DFT results

Na2MgMnO4 [#10] was studied in r2SCAN+U, where its reaction energy for O2 evolution equals 4.90 eV per molecule and its first-step weight loss due to O2 release equals 4.2 %.